According to DFT-r2SCAN, Zn3Ga12Al [P-1, No. 2] has a ΔH_f of 0.10 eV/atom. At the DFT-r2SCAN level, Ba2ZnGa5 [Cmcm, No. 63] shows a ratio of absorption cross-section to particle volume for a small sphere suspended in water at wavelengths of 400 to 700 nm of 13 μm²/μm³ and a ratio of absorption cross-section to particle volume for a small sphere suspended in water at wavelengths of 700 to 1350 nm of 4.5 μm²/μm³. At the r2SCAN with HSE06 band edges level, a Ta vacancy defect in Sr2RhTaO6 [I4/m, No. 87] (in the growth environment that most promotes this defect) (remark: further charges may be stable) shows a midgap formation energy of 1.91 eV. According to r2SCAN+rVV10, the (010) facet of Cu2CdSnTe3Se [Cm, No. 8] (Cu-terminated, with 2 Te beneath, from the bulk band edges) has a surface ionization energy of 5.26 eV.